Simulation summary

r2SCAN+rVV10 gives the LuVO4 (100)/SnO2 (110) interface an interfacial work of separation of 1.60 J/m², a shortest nearest-neighbour distance across the interface of 1.79 Å and an interface dipole potential step ΔV of -0.609 eV. r²SCAN gives SrCrN3 (space group Cmcm) a Cr atomic magnetic moment μ(Cr) of 1.12 μ_B. MACE-MPA-0 (machine-learned potential) gives tetragonal HfRu2P2 (space group I4/mmm) an atomic volume of 14.7 Å3/atom. r2SCAN+rVV10 predicts that triclinic CuTiPS5 (space group P-1) has a compression modulus of 26 GPa. r²SCAN predicts that Mo6GaAl (space group Pm-3) has a density of states at the Fermi level of 0.45 per eV per atom. r²SCAN gives orthorhombic Ba3CoO5 (space group Pnma) an atomic volume of 17.5 Å3/atom. r²SCAN predicts that hexagonal Ti4VMoC3N3 (space group P63/mmc) has a formation energy of -1.25 eV/atom. the study of a defect (r2SCAN, against HSE06's band edges, with one trapped carrier's self-interaction removed) predicts that Ca on Bi's site in Bi2Mo3O12 (space group P21/c) has an E_f(defect) at E_F = (E_V + E_C)/2 for the most favorable chemical potentials of 0.79 eV. r²SCAN gives orthorhombic Y4Ru3Pt (space group Pmmm) an Y 4d partial density of states at the Fermi level per eV per Y atom of 0.34, a Ru 4d partial density of states at the Fermi level per eV per Ru atom of 0.46 and a Pt 5d partial density of states at the Fermi level per eV per Pt atom of 0.12. GGA-PBEsol gives trigonal GaAl3NAs3 (space group P3m1) a formation energy of -0.37 eV/atom. r²SCAN predicts that rhombohedral SrZrN2 (space group R-3m) has a hole Fröhlich mass of 0.55 m_e and a Frohlich mass (electron) of 0.33 m_e. HSE predicts that KAg2CuSe2 (space group C2/m) has a computed energy band gap of 0.65 eV. PET-MAD-S 1.6 (machine-learned potential) gives Zn7Se3Te4 (space group R3m) an elastic constant C44 of 23.76 GPa, a ν_VRH of 0.280, a speed of sound (longitudinal, polycrystalline) of 3.977 km/s, a shear sound speed (polycrystalline) of 2.198 km/s and a θ_D from elastic constants of 246.1 K. r²SCAN gives Ni2Ga3 on ZnSe(001) a γ_int of 1.05 J/m². HISS gives tetragonal Ru5TiSi4 (space group P4/mmm) a DOS within ~0.2 eV of E_F of 0.093 states/eV per atom. r²SCAN predicts that cubic ZrCoZnIn (space group F-43m) has a lightness (L*) of 75, an a* of 1, a CIE 1976 b* coordinate of 0.00 and a C* of 1. r2SCAN+rVV10 gives monoclinic AgAuI2Cl2 (space group C2/c) an effective mass of electrons of 1.20 m_e. HSE predicts that rhombohedral K3PbIrO6 (space group R-3c) has a max abs(m) in Ir atomic spheres of 0.93 μ_B and a max abs(m) in O atomic spheres of 0.11 μ_B. r2SCAN + SOC predicts that electrons in Cu2B2Se3S (space group C2) has a thermoelectric power (TEP) at 300 K with doping of 1e+18 per cubic centimetre of -397 uV/K, a thermoelectric power (TEP) at 300 K with doping of 1e+19 per cubic centimetre of -209 uV/K, a thermoelectric power (TEP) at 300 K with doping of 1e+20 per cubic centimetre of -94 uV/K and a thermoelectric power (TEP) at 300 K with doping of 1e+21 per cubic centimetre of -37 uV/K. r²SCAN predicts that tetragonal Sr2Pt4ZnSn3 (space group P-4m2) has an intensity reflection coefficient at 450 nm of 48 %, an intensity reflection coefficient at 550 nm of 57 %, an intensity reflection coefficient at 633 nm of 57 % and an intensity reflection coefficient at 650 nm of 58 %. r²SCAN predicts that hexagonal Nb4AuC2As (space group P-6m2) has an asymmetry parameter of the electric field gradient at C of 0.00, a V_zz at the As nucleus of -4.04 ×10²¹ V/m², an asymmetry parameter of the electric field gradient at As of 0.00, an absolute value of eQV_zz/h at the arsenic nucleus of 30.4 MHz and an As NQR frequency ν_NQR (highest line) of 15.2 MHz. r²SCAN predicts that monoclinic HfZrPd2Sn2 (space group Pm) has a formation energy of -0.82 eV/atom. r²SCAN predicts that tetragonal Pd12Au3In (space group P4/mmm) has an average Bader volume per Pd atom of 15.4 Å3, an average Bader volume per Au atom of 17.2 Å3 and an average Bader volume per In atom of 14.2 Å3. r2SCAN with HSE06 band edges predicts that H at an interstitial site in monoclinic Bi6HfO8(PO4)2 (space group C2) has a (1+/1-) transition level above the valence band of 3.46 eV and a (1+/1-) transition level below the conduction band of 0.65 eV. HSE gives a Zr-for-Y substitution in Y0.4O0.6 glass (remark: this method missed its lab check; a learned potential made the glass) a standard deviation over sites of the vertical charge transition level above the VBM, charge 0 to +1 of 0.31 eV. GGA-PBEsol gives Zn4SeS2Te (space group Cm) (+2.4% uniaxial strain along [100]) an atomic volume of 22.3 Å3/atom. r2SCAN+rVV10 gives Rb2AgCaCl5 (space group Cmc21) an average Bader charge of Rb of 0.86 e, an average Bader charge of Ag of 0.55 e, an average Bader charge of Ca of 1.60 e and an average Bader charge of Cl of -0.77 e. r²SCAN predicts that MgTi3Ni4 (space group R-3m) has an elastic stiffness constant C11 of 235 GPa, an elastic stiffness constant C12 of 120 GPa, an elastic stiffness constant C13 of 98.7 GPa, an elastic stiffness constant C33 of 198 GPa and an elastic stiffness constant C44 of 58.3 GPa. HSE predicts that triclinic Na2FeO3 (space group P-1) has a computed energy band gap of 2.38 eV. r2SCAN + SOC predicts that half-Heusler HoNiBi (remark: The undoped crystal's own electrons and holes change the coefficient by 10 μV/K or more up to 10¹⁸ per cm³ at 300 K, up to 10¹⁹ at 600 K and up to 10²⁰ at 900 K, and the second set's often at heavier doping and lower temperature too. Those values, of which some even have their sign reversed, hang on the gap, and on giving electrons and holes the same relaxation time. In the DFT code and without spin-orbit coupling, HSE06 gives these bands a gap of 0.30 eV) has an intrinsic thermopower at 300 K with a scattering rate proportional to the density of states of 377 uV/K, an intrinsic thermopower at 600 K with a scattering rate proportional to the density of states of 195 uV/K and an intrinsic thermopower at 900 K with a scattering rate proportional to the density of states of 130 uV/K. r2SCAN with HSE06 band edges gives a Te interstitial in zinc-blende beryllium telluride a ZPL energy for electron capture by the +1 charge state of 2.26 eV, a Franck–Condon relaxation energy on electron trapping by the +1 charge state of 0.14 eV, an average phonon energy for electron capture in charge state +1 of 49 meV, a Huang–Rhys factor S (lower bound, electron capture, q = +1) of 2.8, a classical energy barrier to non-radiative electron capture by the defect in charge state +1 of 8.25 eV and a peak emission energy E_em for electron capture at charge +1 (if radiative) of 2.13 eV. r²SCAN gives pseudocubic Si3P4 (space group P-43m) (at 600 K) an ω at 50% κ_ph accumulation of 105 cm⁻¹ and an ω at 90% κ_ph accumulation of 208 cm⁻¹.